CsAlP2Se6S [C2] by r2SCAN+rVV10 → CB effective mass me* at 16° from the a* direction 0.33 m₀, electron effective mass along b 1.1 m₀, effective electron mass at 16° to the c direction 3.2 m₀
rhombohedral Rb4Dy3NpS8 [R-3m] by r2SCAN+rVV10 → electron effective mass in the ab plane 0.48 m₀, me* along c 0.72 m₀
La4N2Te3 [Pnma] by r2SCAN+rVV10 → me* along c 0.71 m₀, electron effective mass along a 0.78 m₀, electron effective mass along b 0.93 m₀
Ba2Fe2Ti4O13 [C2/m] by r2SCAN+U → electron effective mass along b 10 m₀, CB effective mass me* at 2° from the a* direction 39 m₀
triclinic AgTcH2F8 [P-1] by r2SCAN+rVV10 → electron effective mass along a direction 5° from [100] 21 m₀, effective electron mass at 11° to the c direction 44 m₀
Mn2V2O7 [P21/c] by r2SCAN+U → electron effective mass along b 7.0 m₀, effective mass of electrons at an angle of 7° to [10−1] 8.9 m₀, effective mass of electrons at an angle of 13° to [101] 11 m₀
triclinic InGa2TiBr6 [P-1] by r2SCAN+U+rVV10 → effective mass of electrons at an angle of 16° to [110] 2.2 m₀, electron effective mass at 13° from the normal to the ab plane 2.7 m₀, effective mass of electrons at an angle of 9° to [1−10] 4.7 m₀
trigonal RbPrCr2O8 [P-3m1] by r2SCAN meta-GGA → electron effective mass in the ab plane 1.6 m₀, me* along c 8.1 m₀